| Compound | Space group | Functional | Remark | Result |
|---|---|---|---|---|
| Ac3AlN | P4/mbm, no. 127 | DFT-r2SCAN | - | magnetic moment 0.00 μB/formula unit |
| Ti2PdN | P63/mmc | DFT-r2SCAN | - | magnetic moment 0.00 μB/formula unit |
| Sn2OIF | Cmme, no. 67 | r2SCAN+rVV10 | - | magnetic moment 0.00 μB/formula unit |
| Co3Ni2Cu3Al8 | Pmm2, no. 25 | DFT-r2SCAN | another spin order may be lower | total magnetic moment 1.71 μB per formula unit |
| Co7MnNi2 | P3m1, no. 156 | DFT-r2SCAN | another spin order may be lower | magnetic moment 17.42 μB/formula unit |
| Fe2AlGe | P4/mmm, no. 123 | DFT (LDA) | - | total moment μ_tot 0.00 μB per formula unit |
| Nb5W4Fe | P4/mmm, no. 123 | DFT-r2SCAN | - | net moment 0.00 μB/formula unit |
| Ti2Nb2CuGe | F222 | DFT-r2SCAN | - | total magnetic moment per formula unit 0.00 μB |